Computed values

tetragonal lithium copper oxide (LiCuO) (I4/mmm), electron carriers
functional: HSE06+SOC
Seebeck coefficient S at T = 600 K and doping concentration 1e+18 cm⁻³: -577 μV/K
Seebeck coefficient S at T = 600 K and doping concentration 1e+19 cm⁻³: -380 μV/K
Seebeck coefficient S at T = 600 K and doping concentration 1e+20 cm⁻³: -192 μV/K
Seebeck coefficient S at T = 600 K and doping concentration 1e+21 cm⁻³: -59 μV/K

tetragonal CsRb₂Br₂Cl (I4/mmm)
functional: r2SCAN+rVV10
formation enthalpy: -2.08 eV/atom

orthorhombic Zr₂Zn₃Al intermetallic (Pmm2)
functional: r2SCAN
imaginary part of the dielectric constant due to interband transitions at 3 eV: 11
imaginary part of the dielectric constant due to interband transitions at 5 eV: 11

monoclinic In₂Te₂S (Cc), temperature: 300
functional: Boltzmann equation in the hybrid HSE06
average lattice thermal conductivity at room temperature (HSE06): 2.39 W/(m·K)
lattice thermal conductivity along the least conductive direction at room temperature (BTE, HSE06): 1.99 W/(m·K)
max-to-min anisotropy ratio of the phonon thermal conductivity at room temperature from HSE06 BTE calculations: 1.60
average phonon broadening relative to mode frequency at room temperature from the BTE with the HSE06 hybrid functional: 1.98 %
relative weight of the Wigner coherence term in κ_lat at room temperature (BTE with the HSE06 hybrid functional): 2.36 %

Ag2GaCrF8 (Cmmm)
functional: HSE06
maximum absolute local magnetic moment on Cr (atomic-sphere integration): 2.40 μB

monoclinic BaTeF₆ (P2₁)
functional: HSE06
computed VBM–CBM gap: 6.15 eV

Sr2CoCuP2 (P-6m2)
functional: r2SCAN
net spin moment: 0.00 μB/atom

Al₃Sc(111)/GaPO₄(011̄2)
functional: r2SCAN+rVV10
vertical distance across the interface: 1.18 Å

delta-GeS₂ (110), outermost layer S, subsurface Ge, from the bulk band edges
functional: r2SCAN+rVV10
surface electron affinity (EA): 3.93 eV

cubic barium lanthanum manganese hydride (BaLaMnH₆) (F4̄3m)
functional: r2SCAN
average Bader volume per Ba atom: 23.3 Å³
average Bader volume per La atom: 22.1 Å³
average Bader volume per Mn atom: 11.6 Å³
average Bader volume per H atom: 8.7 Å³

monoclinic barium strontium magnesium telluride (BaSr₂MgTe₄) (P2/m)
functional: MACE-MPA-0 (machine-learned potential)
Hill shear modulus: 18.01 GPa
E_VRH: 46.06 GPa
ν (Hill average): 0.279
speed of sound (longitudinal, polycrystalline): 3.505 km/s
transverse sound velocity vt of the polycrystalline aggregate: 1.940 km/s
elastic Debye temperature θD: 193.5 K

MgCoCrS4 (Imma), Nb substituting for Cr, 1 in 4
functional: PBEsol+DMFT
max. long-lived d moment (PM state): 3.113 μB
maximum equal-time d-shell moment: 3.321 μB